[r²SCAN] AlV3H3 in Pm-3n, #223: cell volume V = 124.0 Å³, number of atoms in the cell = 14
[HSE] VH4O2BrCl in Cm, #8 (remark: not the ground state): cell volume V = 262.3 Å³, number of atoms in the cell = 18
[r²SCAN] CuBiBaS2Se in Cmcm, #63: cell volume V = 612.0 Å³, number of formula units Z = 4, volume per atom = 25.50 Å³
[r²SCAN+U] Fe4MnKO8 in P21/c, #14: cell volume V (28 atoms) = 343.3 Å³
[HSE] SrCuO2 in Cmcm: cell volume V (16 atoms) = 229.2 Å³
[GGA-PBEsol] wurtz-stannite CdAg2SiS4: cell volume V (16 atoms) = 344.2 Å³
[r²SCAN] Ra2AgReO6 in Fm-3m: cell volume V (40 atoms) = 623.6 Å³
[SevenNet-l3i5 (machine-learned potential)] Ru7Ti5 in P-3m1, #164: cell volume V = 186.2 Å³, number of formula units Z = 1
[r²SCAN+rVV10] Ac3Si3F2 in Cmcm, #63: cell volume V (32 atoms) = 733.1 Å³, volume per atom = 22.91 Å³
[r²SCAN+U] VLi2O3 in Cmcm, #63: cell volume V = 240.2 Å³, number of formula units Z = 4, volume per atom = 10.01 Å³
[r²SCAN+rVV10] AuTe2I in P21/c, #14: cell volume V (16 atoms) = 530.4 Å³
[r²SCAN] FeV4P in I422, #97: cell volume V = 150.8 Å³, number of formula units Z = 2, volume per atom = 12.57 Å³
[r²SCAN] LaFeZr2N4 in Cmcm: cell volume V = 412.8 Å³, number of atoms in the cell = 32
[Stillinger-Weber (force field)] ordered HgSe0.5S0.5 in Cm, #8: cell volume V (16 atoms) = 425.2 Å³, volume per atom = 26.58 Å³
[rev-vdW-DF2] Sc2Rh4ZnAl in P4/mmm: cell volume V = 119.6 Å³, number of formula units Z = 1
[r²SCAN] SrCu9Au4 in P-31m: cell volume V = 223.3 Å³, number of formula units Z = 1, volume per atom = 15.95 Å³
[r²SCAN] Pd4AuCuSn2 in Amm2: cell volume V = 260.8 Å³, number of formula units Z = 2
[r²SCAN] Sc2CaK2Te5 in R3m, #160: cell volume V (hexagonal axes) = 989.1 Å³, number of formula units Z = 3
[r²SCAN+rVV10] Y4O3(O2)3 in C2/m: cell volume V = 681.7 Å³, number of formula units Z = 4
[optB88-vdW] SnMoTi6 in Pm-3, #200: cell volume V (8 atoms) = 137.1 Å³, volume per atom = 17.14 Å³
[r²SCANh] Al4SiC4 in P63mc: cell volume V (18 atoms) = 200.5 Å³
[r²SCAN-L] Ni2CuAl in Fmmm: cell volume V (Z = 4) = 182.7 Å³
[r²SCAN+rVV10] MnLaSbO6 in P312, #149: cell volume V = 117.7 Å³, number of formula units Z = 1
[SevenNet-0 (machine-learned potential)] Zn6Pd3TiZr2 in Imm2, #44: cell volume V = 384.8 Å³, number of atoms in the cell = 24, volume per atom = 16.03 Å³
[SevenNet-0+D3(BJ) (machine-learned potential)] moschelite (dimercury diiodide): cell volume V (8 atoms) = 281.2 Å³
[HSE06+D3] ZnGeS3 in R-3, #148: cell volume V (hexagonal axes, Z = 6) = 575.4 Å³
[r²SCAN] InRh2Mg3 in Cmmm, #65: cell volume V (Z = 2) = 203.5 Å³, volume per atom = 16.96 Å³
[EAM (force field)] Au5Pd3 in P4mm, #99: cell volume V = 129.1 Å³, number of formula units Z = 1, volume per atom = 16.13 Å³
[PET-OMAD-S (machine-learned potential)] In4PAsBi2 in Amm2: cell volume V = 511.1 Å³, number of atoms in the cell = 16, volume per atom = 31.95 Å³
[r²SCAN] CsDy2CuS4 in Cmcm: cell volume V = 774.4 Å³, number of atoms in the cell = 32, volume per atom = 24.20 Å³
[GGA-PBE] PdLi in P-6m2, #187: cell volume V (Z = 1) = 28.22 Å³
[r²SCAN] VCrPt4 in Pmmm (remark: doubtful): cell volume V = 87.64 Å³, number of atoms in the cell = 6